Calculated properties

We ran GGA-PBEsol on kyawthuite (bismuth antimonate) and found that its average relative phonon linewidth at 300 K (PBEsol) is 1.6 %, its lattice thermal conductivity along the least conductive direction at 300 K (BTE, PBEsol) is 4.88 W/m-K, its lattice thermal conductivity anisotropy κ_max/κ_min at 300 K (PBEsol, BTE) is 1.76, its phonon thermal conductivity κph in the best heat-conducting direction at 300 K (Boltzmann transport, PBEsol functional) is 8.59 W/m-K, its mean free path at which the normalised cumulative κph reaches 0.5 at 300 K in PBEsol BTE calculations is 24.4 nm and its average κL at 300 K without isotope scattering (PBEsol, phonon BTE) is 6.40 W/m-K.